Q: What does DFT-PBEsol give for MgZnIn<sub>2</sub>As<sub>2</sub>Se<sub>2</sub> (space group Pm, No. 6)?
A: The unit cell volume is 211.5 Å³, the number of atoms in the cell is 8 and the volume per atom is 26.44 Å³.

Q: What does DFT-r2SCAN give for TiMo<sub>2</sub>B<sub>4</sub> (space group Immm, No. 71)?
A: The cell volume is 133.1 Å³ and the number of formula units Z is 2.

Task: estimate the MACE-MPA-0 (machine-learned potential) result for RuIrGe<sub>2</sub> (space group P4/mmm, No. 123).
Answer: volume of the conventional unit cell 56.91 Å³, number of formula units Z 1 and volume per atom 14.23 Å³

Task: estimate the AM05 result for GaAlSb<sub>2</sub> (space group Cm, No. 8) (remark: doubtful: it relaxed to a cell whose proportions differ from the given one's by over 8%).
Answer: unit-cell volume 183.2 Å³ and number of formula units Z 2

Task: estimate the DFT-PBEsol result for HfPtSe<sub>2</sub>Te<sub>2</sub> (space group P2/m, No. 10).
Answer: unit cell volume 145.4 Å³ and number of formula units Z 1

Q: What does DFT-HSE06 give for Ga<sub>5</sub>N<sub>3</sub>As<sub>2</sub> (space group C2, No. 5)?
A: The volume of the conventional unit cell is 302.6 Å³ and the number of formula units Z is 2.

Task: estimate the HISS result for W<sub>3</sub>Au (space group Pm-3n, No. 223).
Answer: unit-cell volume 126.3 Å³ and number of atoms in the cell 8

Q: What does DFT-HSE06 give for Zr<sub>2</sub>V<sub>3</sub>Mn (space group R-3m, No. 166)?
A: The conventional cell volume (hexagonal axes) is 281.4 Å³ and the number of formula units Z is 3.

Task: estimate the DFT-PBE result for Ba<sub>2</sub>SrTi<sub>3</sub>O<sub>9</sub> (space group P3m1, No. 156).
Answer: unit-cell volume (Z = 1) 196.1 Å³

Q: What does DFT-r2SCAN give for ZnScNb<sub>2</sub>N<sub>5</sub> (space group P2/m, No. 10)?
A: The unit cell volume is 457.9 Å³ and the number of formula units Z is 4.

Task: estimate the HSEsol result for Gd<sub>4</sub>GaSbS<sub>9</sub> (space group Aea2, No. 41).
Answer: volume of the unit cell 2612 Å³, number of formula units Z 8 and volume per atom 21.77 Å³

Task: estimate the PET-OMat-S (machine-learned potential) result for CsCl-type LiAg (space group Pm-3m, No. 221).
Answer: cell volume V (Z = 1) 32.20 Å³ and volume per atom 16.10 Å³